Computed values

GGA-PBEsol run on SrCu4As2 [R-3m, no. 166] finished: formation energy per atom = -0.36 eV atom⁻¹
PET-OMat-S (machine-learned potential) run on CaPtPd2 [P4/mmm, no. 123] finished: mean atomic volume = 17.5 Å3/atom
r²SCAN run on CaZrN2 [I41/amd] finished: total magnetic moment per atom = 0.00 μ_B/atom
r²SCAN run on Sr2Ir4SnAs3 [P-4m2, no. 115] finished: average Bader volume of Sr = 17.0 Å3, average Bader volume of Ir = 22.4 Å3, average Bader volume of Sn = 17.4 Å3, average Bader volume of As = 17.7 Å3